Sr3Ce2ZrN6 in C2/m / DFT-r2SCAN / atomic volume: 16 Å³/atom
C7H5NO5 in P-1, +1.6% biaxial strain parallel to (100), zero out-of-plane strain / DD-r²SCANH / theoretical direct gap E_g,dir: 5.282 eV
La5AgS8 in I-4 / r²SCAN with spin–orbit coupling / undoped thermopower S at 900 K with relaxation time inversely proportional to the DOS: -628 μV/K
ScMg2Rh in Cmcm / DFT-r2SCAN / ⟨q_Bader⟩(Sc): 1.41 e / ⟨q_Bader⟩(Mg): 1.20 e / ⟨q_Bader⟩(Rh): -3.82 e